DFT-PBEsol predicts that AlIn₃P₄ [P4̄3m] ([111] axis strained uniaxially by -3%) (remark: doubtful) has an εs of 12.9. r2SCAN and r2SCAN+rVV10 predicts that HgBeTe₂ [I4̄2d] has an εs of 14.6. As measured, LaYO3 (Pnma) has a static permittivity of 29 (film, La2O3 and Y2O3 combined 1:1). DFT-r2SCAN gives LaYO₃ [P6̄m2] an εs of 13.9. DFT-r2SCAN predicts that Zn₄Si₁₀O₂₃F₂ [P1] has an εs of 4.4. DFT-PBEsol gives KYO₂ [P6₃/mmc] an εs of 13.7. In experiments on unstrained Ca2LaNbO6 (P21/c), the static permittivity is 20.6 (ceramic, at 9.4 GHz). DFT-r2SCAN predicts that Ca₂LaNbO₆ [R3] (+2% biaxial strain in (0001), no Poisson relaxation) has an εs of 24.3. DFT-r2SCAN predicts that Sr3MgGeN4 [Pnna] has an εs of 16.0. DFT-r2SCAN gives YInF6 [Fm-3m] (remark: has imaginary modes) an εs of 5.5. DFT-r2SCAN gives BaAgAuF6 [C2] an εs of 9.2. DFT-r2SCAN gives Cd5OS4 [I-4m2] an εs of 9.9. When SrGa2O4 (P21/c) is measured, the static permittivity is 9.2 (ceramic, microwave frequency, sintered at 1275 C). HSEsol predicts that SrGa₂O₄ [P2₁/c] has an εs of 9.8. DFT-PBEsol gives Sc₄Se₃STe₂ [C2] (remark: doubtful) an εs of 23.9. DFT-r2SCAN gives CaAlGaSe4 [Ama2] an εs of 11.6. DFT-r2SCAN gives BaSr₂CaO₄ [Cmmm] (-2.4% biaxial strain in (001), no Poisson relaxation) an εs of 18.3. r2SCAN+U and HSE06 gives CaLa₃Co₂O₈ [Cm] an εs of 28.6. r2SCAN and r2SCAN+rVV10 gives CdAlAsSe [R3m] an εs of 10.2.